With r²SCAN, we obtain for Hf4ZnC2Sb (P-6m2) a band centre from the Fermi level (filled shells, Sb 5s) of -10.28 eV, an electrons per atom (filled shells, Sb 5p) of 3.4 and a band centre from the Fermi level (filled shells, Sb 5p) of -4.01 eV.

Calculations on AuGeP2 (I-42d) with r²SCAN yield a band centre from the Fermi level (filled shells, P 3p) of -3.89 eV.

With r2SCAN+rVV10, we obtain for Y4SnAsTe2 (P2/m) a band centre from the Fermi level (filled shells, As 4s) of -11.27 eV, an electrons per atom (filled shells, As 4p) of 4.0, a band centre from the Fermi level (filled shells, As 4p) of -3.19 eV, an electrons per atom (filled shells, Te 5s) of 1.6, a band centre from the Fermi level (filled shells, Te 5s) of -12.47 eV and an electrons per atom (filled shells, Te 5p) of 4.6.

With r2SCAN+rVV10, we obtain for La6Ge2TeSe3 (C2/m) a band centre from the Fermi level (filled shells, Se 4p) of -4.03 eV.

With r2SCAN+rVV10, we obtain for Y8Si3PTe4 (R-3m) a band centre from the Fermi level (filled shells, Te 5s) of -12.06 eV, an electrons per atom (filled shells, Te 5p) of 4.6 and a band centre from the Fermi level (filled shells, Te 5p) of -3.69 eV.

With r2SCAN+rVV10, we obtain for La5AsTe4 (I4/mmm) a band centre from the Fermi level (filled shells, As 4p) of -2.58 eV, an electrons per atom (filled shells, Te 5s) of 1.6, a band centre from the Fermi level (filled shells, Te 5s) of -12.20 eV, an electrons per atom (filled shells, Te 5p) of 4.4 and a band centre from the Fermi level (filled shells, Te 5p) of -3.95 eV.

With r2SCAN+rVV10, we obtain for Li3Cr2UTe6 (C2/m) a band centre from the Fermi level (filled shells, Te 5s) of -11.44 eV, an electrons per atom (filled shells, Te 5p) of 4.7 and a band centre from the Fermi level (filled shells, Te 5p) of -3.06 eV.

Calculations on Ba2In2Bi5 (P4/mmm) with r2SCAN+rVV10 yield a band centre from the Fermi level (filled shells, Bi 6s) of -10.69 eV, an electrons per atom (filled shells, Bi 6p) of 3.4 and a band centre from the Fermi level (filled shells, Bi 6p) of -2.33 eV.